DFT results

| Compound | Space group | Method | Hydrostatic bulk modulus [GPa] |
|---|---|---|---|
| AgNbS4 | P1 | r2SCAN meta-GGA | 15.4 |
| YRu2 | P63/mmc | r2SCAN meta-GGA | 176 |
| Ca1 Ge1 N2 | Pna21 | r2SCAN meta-GGA | 80.4 |
| Ca5 Cu2 O12 Rh2 | P1 | r2SCAN meta-GGA | 96.1 |